Simulation summary

Cr2NiB2 (chromium nickel boride) [Immm], (100) surface plane, 10.6 Å film; HISS (remark: doubtful: it includes the strain energy of another functional's geometry); surface energy: 4.09 J/m²
LaRu2B2 (lanthanum ruthenium boride) [Fddd], (101) surface plane; r2SCAN; surface energy: 1.78 J/m²
SnHgS2 (tin mercury sulfide) [P-1], (100) surface plane, 11.2 Å film; HSE06 (remark: doubtful: it includes the strain energy of another functional's geometry); surface energy: 0.15 J/m²
CuInSnSe4 [I-4], (100) surface; r2SCAN; surface energy: 0.40 J/m²
La3GaO6 (lanthanum gallium oxide) [Cmc21], (131) surface plane; r2SCAN; surface energy: 1.09 J/m²
intermetallic CaLa2Pt2(100) surface [P4/mbm], 7.9 Å film; PET-MAD-S 1.6 (machine-learned potential); surface energy: 0.73 J/m²
ScTi3C4 (scandium titanium carbide) [Pm-3m], (211) surface plane; r2SCAN; surface energy: 2.14 J/m²
La2Ti3O9 (lanthanum titanium oxide) [C2/m], (31-1) surface plane; r2SCAN; surface energy: 1.11 J/m²
ordered Hf0.5Zr0.5Os(211) surface [Fm-3m]; r2SCAN; surface energy: 2.91 J/m²
intermetallic TiW7(101) surface [P4/mmm]; r2SCAN; surface energy: 3.74 J/m²
CaPbS2 [R-3m], (0001) surface; r2SCAN+rVV10; surface energy: 0.54 J/m²
ZnAl2O4 spinel [Fd-3m], (100) surface; r2SCAN; surface energy: 1.71 J/m²
LaLu3Te6 (lanthanum lutetium telluride) [C2/m], (131) surface plane; r2SCAN; surface energy: 0.39 J/m²
LaZnSbO(102) surface [P4/nmm]; r2SCAN+rVV10; surface energy: 0.71 J/m²
Ti10O19 (titanium oxide) [P-1], (001) surface plane; r2SCAN; surface energy: 1.23 J/m²
Ti2TaAlC2 (titanium tantalum aluminum carbide) [P63/mmc], (10-11) surface plane; r2SCAN; surface energy: 2.33 J/m²